## MoSTe (Pmmn)
r2SCAN+D3(BJ) results
cell volume V: 264.3 Å³
number of atoms in the cell: 12

## Cs₂CuAsBr₆ (P4/mmm)
WC results
cell volume (Z = 1): 300.2 Å³

## L12 Pt3Ge (Pm-3m)
r2SCAN results
volume of the conventional unit cell (4 atoms): 60.85 Å³

## AgMnO₂ (C2/m)
HSE06 results
remark: not the ground state
volume of the conventional unit cell: 101.7 Å³
number of formula units Z: 2

## Sc₂Ga₃Sn₃ (Pmmm)
r2SCAN results
volume of the conventional unit cell (8 atoms): 166.2 Å³

## Mg₂CoIr₅B₂ (P4/mbm)
r2SCAN results
unit cell volume (Z = 2): 255.6 Å³

## HfZrV4Mo2C6 (Pm)
PET-OMat-S (machine-learned potential) results
cell volume V: 158.7 Å³
number of formula units Z: 1

## Cu₅Pt₄O₉ (I4̄2m)
r2SCAN+U results
volume of the conventional unit cell (144 atoms): 1693 Å³

## lutetium oxybromide (R3̄m)
optB88-vdW results
remark: doubtful: the cell isn't fully relaxed
cell volume (hexagonal axes): 358.5 Å³
number of atoms in the cell: 18

## Co₅InAl₄ (P4/mmm)
MACE-MPA-0 (machine-learned potential) results
volume of the unit cell: 123.1 Å³
number of formula units Z: 1

## NbRh (P4/mmm)
r2SCAN+rVV10 results
cell volume V: 31.04 Å³
number of formula units Z: 1
volume per atom: 15.52 Å³

## PbCd4Se5 (Imm2)
PBEsol results
unit-cell volume: 599.5 Å³
number of atoms in the cell: 20